Calculated properties

Q: What does r2SCAN meta-GGA give for orthorhombic Pd4In (Imma, No. 74)?
A: The heat of formation is -0.34 eV atom⁻¹.